* Cs₂SrPdF₆ [#225]: a learned potential, quasi-harmonic to first order, at constant pressure, on a structure that the potential relaxed and DFT didn't constant-pressure heat capacity at room temperature from a machine-learning potential 232 J/(mol K)
* ScCu₂ [#139]: r²SCAN energy above the hull (EAH) 0.0 meV per atom, atomization energy per atom 4.18 eV/atom, D(EF) 0.36 per eV per atom, bare Sommerfeld coefficient 2.58 mJ/(mol K²), theoretical density 6.42 g/cm^3
* Hf5Co2Te2 [Cmcm]: r²SCAN energy above the hull (EAH) 45 meV per atom, atomization energy per atom 5.62 eV/atom, D(EF) 0.54 per eV per atom, bare Sommerfeld coefficient 11.52 mJ/(mol K²), theoretical density 11.52 g/cm^3, SOC-corrected formation energy -0.524 eV/atom
* Ca₂MgAs₂ [#36]: r2SCAN+rVV10 Cv(50 K) 32.0 J/(mol K), Cv(100 K) 76.5 J/(mol K), Cv(200 K) 108.0 J/(mol K), Cv(298 K) 116.5 J/(mol K), Cv(600 K) 122.5 J/(mol K), Cv(1000 K) 124.0 J/(mol K)
* Y₆C₂AsSe₃ [#12]: r²SCAN energy above the hull (EAH) 15 meV per atom, atomization energy per atom 5.79 eV/atom, D(EF) 0.18 per eV per atom, bare Sommerfeld coefficient 5.0 mJ/(mol K²), theoretical density 5.56 g/cm^3
* Zr₂IrGa₂ [#127]: r²SCAN energy above the hull (EAH) 36 meV per atom, atomization energy per atom 5.65 eV/atom, D(EF) 0.54 per eV per atom, bare Sommerfeld coefficient 6.35 mJ/(mol K²), theoretical density 9.76 g/cm^3, SOC-corrected formation energy -0.814 eV/atom
* Ca₂Au₃In₄Ge₂ [#65]: r²SCAN energy above the hull (EAH) 28 meV per atom, atomization energy per atom 3.40 eV/atom, D(EF) 0.36 per eV per atom, bare Sommerfeld coefficient 9.2 mJ/(mol K²), theoretical density 8.21 g/cm^3, SOC-corrected formation energy -0.528 eV/atom
* BaPtBiSb [#63]: r2SCAN+rVV10 energy above the hull (EAH) 0.0 meV per atom, atomization energy per atom 4.29 eV/atom, D(EF) 0.35 per eV per atom, bare Sommerfeld coefficient 3.32 mJ/(mol K²), theoretical density 9.45 g/cm^3, SOC-corrected formation energy -0.851 eV/atom
* Pd2Ni [I4/mmm]: PBEsol+DMFT Sommerfeld coefficient 32.46 mJ/(mol K²)
* Mg₂IrAu [#139]: r²SCAN energy above the hull (EAH) 36 meV per atom, atomization energy per atom 3.96 eV/atom, D(EF) 0.24 per eV per atom, bare Sommerfeld coefficient 2.24 mJ/(mol K²), theoretical density 11.49 g/cm^3, SOC-corrected formation energy -0.468 eV/atom
* Pd₈AsTe₂ [#12]: r²SCAN energy above the hull (EAH) 36 meV per atom, atomization energy per atom 3.95 eV/atom, D(EF) 0.37 per eV per atom, bare Sommerfeld coefficient 9.7 mJ/(mol K²), theoretical density 10.59 g/cm^3, SOC-corrected formation energy -0.284 eV/atom
* ScCu₅In₇ [#44]: r²SCAN energy above the hull (EAH) 92 meV per atom, atomization energy per atom 3.19 eV/atom, D(EF) 0.26 per eV per atom, bare Sommerfeld coefficient 7.8 mJ/(mol K²), theoretical density 8.17 g/cm^3